r²SCAN+rVV10 predicts that SnTe (R3m, No. 160) has a unit cell volume (hexagonal axes, 6 atoms) of 191.6 Å³ and a volume per atom of 31.93 Å³.
DFT (r2SCAN) predicts that B1 BaSe has a unit cell volume (8 atoms) of 293.6 Å³.
DFT (r2SCAN) predicts that PtAu5 (C2/m, No. 12) has a unit cell volume of 205.3 Å³ and a number of formula units Z of 2.
r²SCAN+rVV10 predicts that IrZn2 (I4/mmm, No. 139) has a cell volume V (6 atoms) of 80.52 Å³.
vdW-DF predicts that BaLiZnAl (R3m, No. 160) has a unit-cell volume (hexagonal axes) of 325.9 Å³, a number of atoms in the cell of 12 and a volume per atom of 27.15 Å³.
DFT (r2SCAN) predicts that In2Ga2AlSb5 (Imm2) has a volume of the unit cell (20 atoms) of 627.9 Å³.
DFT (r2SCAN) predicts that Gd3RuO7 (Cmc21, No. 36) has a volume of the conventional unit cell of 579.9 Å³ and a number of atoms in the cell of 44.
r²SCANh predicts that CsZr2Ti3NbO13 (P-1, No. 2) has a conventional cell volume (Z = 4) of 1381 Å³.
DFT (r2SCAN) gives Ra3Ta2O8 (R-3m) a cell volume V (hexagonal axes) of 723.5 Å³, a number of formula units Z of 3 and a volume per atom of 18.55 Å³.
hybrid DFT (HSE06) gives La3Au3Bi4 (I-43d, No. 220) a volume of the conventional unit cell (Z = 4) of 1112 Å³.
DFT (PBEsol) predicts that VSiW (I4mm, No. 107) has a unit cell volume (Z = 2) of 81.71 Å³ and a volume per atom of 13.62 Å³.
DFT (PBEsol) predicts that YCl3 (C2/m, No. 12) has a cell volume (Z = 4) of 521.6 Å³.
hybrid DFT (HSE06) predicts that SiC (Pnma, No. 62) has a unit cell volume of 417.6 Å³ and a number of atoms in the cell of 40.
DFT (r2SCAN) predicts that Pb3ZrTi2O9 (Pmm2, No. 25) has a volume of the unit cell of 204.1 Å³, a number of atoms in the cell of 15 and a volume per atom of 13.61 Å³.
DFT (PBEsol) predicts that KLiIBr (Cm, No. 8) has a volume of the conventional unit cell of 241.5 Å³, a number of formula units Z of 2 and a volume per atom of 30.18 Å³.
r²SCANh gives AgCu7Ge8O8N8 (Cm) a cell volume V of 853.8 Å³ and a number of formula units Z of 2.